Computed values

## Nb (R3̄m)
PBEsol+DMFT results
largest lasting moment of a d shell in the paramagnet: 0.141 μB
largest instantaneous moment of a d shell: 1.740 μB
mass enhancement of the quasiparticles: 1.115

## Fe₂RuAl₃ (P4/mmm)
PBEsol+DMFT results
largest lasting moment of a d shell in the paramagnet: 0.678 μB
largest instantaneous moment of a d shell: 1.782 μB
mass enhancement of the quasiparticles: 1.762